Calculated properties

| compound | symmetry | system | theory | result |
|---|---|---|---|---|
| Ba$_2$Ir$_2$Al$_3$ | C2/m, no. 12 | - | r2SCAN | second-order elastic constant C$_{11}$ 103 GPa; second-order elastic constant C$_{12}$ 45.0 GPa; second-order elastic constant C$_{13}$ 38.0 GPa; second-order elastic constant C$_{22}$ 133 GPa; second-order elastic constant C$_{23}$ 71.7 GPa; second-order elastic constant C$_{33}$ 140 GPa |
| CaZnGeO4 | Cmcm | at 600 K | r2SCAN | cutoff frequency for 50% of the phonon heat transport 72 1/cm; cutoff frequency for 90% of the phonon heat transport 204 1/cm |